DFT results

r2SCAN run on body-centered cubic Au finished: density = 18.56 g/cm³, energy above competing phases = 20 meV/atom, cohesive energy = 3.40 eV/atom, states at Fermi level = 0.27 per eV per atom; vs experiment: Au (ccp, Fm-3m): density = 19.32 g/cm³ (293 K); Au (fcc, Fm-3m): cohesive energy = 3.81 eV per atom